According to r2SCAN+rVV10, monoclinic CsCuAs (C2/m, no. 12) has a shear modulus of 12.3 GPa, a Young's modulus of 31.8 GPa, a Poisson ratio of 0.29, a density of 4.95 g/cm³, a hydrostatic bulk modulus of 23.7 GPa and a universal anisotropy index of 3.1. According to r2SCAN+rVV10, orthorhombic SrAu<sub>2</sub>Bi<sub>4</sub> (Cmmm, no. 65) has a shear modulus of 12.5 GPa, a Young's modulus of 34.6 GPa, a Poisson ratio of 0.39, a density of 10.8 g/cm³, a hydrostatic bulk modulus of 51.1 GPa and a universal anisotropy index of 2.2. At the r2SCAN level, monoclinic CrTiVSe<sub>4</sub> (Cm, no. 8) shows a shear modulus of 46.4 GPa, a Young's modulus of 113 GPa, a Poisson ratio of 0.21, a density of 5.55 g/cm³, a hydrostatic bulk modulus of 64.8 GPa and a universal anisotropy index of 0.17. According to r2SCAN, orthorhombic NbPS (Immm, no. 71) has a shear modulus of 84.2 GPa, a Young's modulus of 213 GPa, a Poisson ratio of 0.26, a density of 5.28 g/cm³, a hydrostatic bulk modulus of 147 GPa and a universal anisotropy index of 0.44. In the lab, NbPS (Immm) shows a density of 5.29 g/cm³ (powder). According to r2SCAN, orthorhombic NbOF<sub>3</sub> (niobium oxide trifluoride) (P2<sub>1</sub>2<sub>1</sub>2<sub>1</sub>, no. 19) has a shear modulus of 28.4 GPa, a Young's modulus of 66.9 GPa, a Poisson ratio of 0.18, a density of 4.14 g/cm³, a hydrostatic bulk modulus of 33.5 GPa and a universal anisotropy index of 0.40. According to r2SCAN, rhombohedral Rb<sub>2</sub>Sn<sub>2</sub>O<sub>3</sub> (R-3m, no. 166) has a shear modulus of 22.6 GPa, a Young's modulus of 54.1 GPa, a Poisson ratio of 0.20, a density of 4.65 g/cm³, a hydrostatic bulk modulus of 26.8 GPa and a universal anisotropy index of 1.3. At the r2SCAN+rVV10 level, orthorhombic Rb<sub>5</sub>GeP<sub>3</sub> (Pnma, no. 62) shows a shear modulus of 10.1 GPa, a Young's modulus of 26.0 GPa, a Poisson ratio of 0.29, a density of 3.39 g/cm³, a hydrostatic bulk modulus of 20.3 GPa and a universal anisotropy index of 0.19. At the r2SCAN level, rhombohedral Sc<sub>4</sub>Rh<sub>2</sub>InGa (R-3m, no. 166) shows a shear modulus of 35.0 GPa, a Young's modulus of 94.9 GPa, a Poisson ratio of 0.36, a density of 6.40 g/cm³, a hydrostatic bulk modulus of 111 GPa and a universal anisotropy index of 0.31. According to r2SCAN, ZnSc6N4 (I4/mmm) has a shear modulus of 107 GPa and a Young's modulus of 258 GPa. According to r2SCAN, orthorhombic Sc<sub>6</sub>GeS<sub>4</sub> (Cmcm, no. 63) has a shear modulus of 48.6 GPa, a Young's modulus of 125 GPa, a Poisson ratio of 0.29, a density of 3.79 g/cm³ and a hydrostatic bulk modulus of 97.0 GPa. At the r2SCAN level, hexagonal V<sub>4</sub>AlC<sub>2</sub>P (P-6m2, no. 187) shows a shear modulus of 148 GPa, a Young's modulus of 357 GPa, a Poisson ratio of 0.20, a density of 5.18 g/cm³, a hydrostatic bulk modulus of 201 GPa and a universal anisotropy index of 0.21. At the r2SCAN level, Ni3Si4 (R-3m) shows a shear modulus of 70 GPa and a Young's modulus of 184 GPa.